First-principles data

orthorhombic Ga<sub>4</sub>P<sub>3</sub>Sb in Amm2, No. 38 by GFN1-xTB (tight binding) => unit-cell volume 382.8 Å³, number of formula units Z 2, volume per atom 23.92 Å³
monoclinic PdPtS<sub>6</sub>Si<sub>2</sub> in Cm, No. 8 by r2SCAN+rVV10 => unit-cell volume (20 atoms) 415.3 Å³
rhombohedral SSb<sub>2</sub>SeTe in R3m, No. 160 by PBE+D3(BJ) => unit-cell volume (hexagonal axes) 402.6 Å³, number of formula units Z 3
Nb3V2Te4 in Cm by GGA-PBEsol => unit-cell volume 364.5 Å³, number of formula units Z 2
HfNb4SnC4 in R-3m by GGA-PBEsol => unit-cell volume (hexagonal axes, Z = 3) 393.6 Å³, volume per atom 13.12 Å³
Cr2HfGe2 in P2/c by GGA-PBE => unit-cell volume (Z = 4) 304.8 Å³
rhombohedral Co<sub>3</sub>Cu<sub>3</sub>W<sub>2</sub> in R32, No. 155 by GGA-PBEsol => unit-cell volume (hexagonal axes, 24 atoms) 286.6 Å³
cubic AlPt<sub>2</sub>Sc in Fm-3m, No. 225 by r²SCAN => unit-cell volume (Z = 4) 256.2 Å³, volume per atom 16.01 Å³
double perovskite barium manganese tungstate in Fm-3m, No. 225 by HSE => unit-cell volume 551.6 Å³, number of formula units Z 4
hexagonal Sn<sub>3</sub>Zr<sub>5</sub> in P6<sub>3</sub>/mcm, No. 193 by PET-OMat-S (machine-learned potential) => unit-cell volume (Z = 2) 366.0 Å³
tetragonal GeMoS<sub>8</sub>Y<sub>2</sub> in I-4m2, No. 119 by GGA-PBEsol => unit-cell volume (Z = 2) 581.6 Å³
tetragonal AsLuOZn in P4/nmm, No. 129 by r²SCAN => unit-cell volume (Z = 2) 132.5 Å³
B2 burnt lime by r2SCAN+rVV10 => unit-cell volume 24.18 Å³, number of atoms in the cell 2, volume per atom 12.09 Å³
NaAsTeO6 in P-31c by r²SCAN => unit-cell volume (Z = 2) 223.2 Å³
monoclinic Bi<sub>4</sub>Sb<sub>2</sub>Te<sub>9</sub> in C2/m, No. 12 by PBE+D3(BJ) => unit-cell volume 989.3 Å³, number of atoms in the cell 30
tetragonal NaO<sub>4</sub>OsRb in I-4, No. 82 by r²SCAN => unit-cell volume (Z = 2) 294.2 Å³, volume per atom 21.01 Å³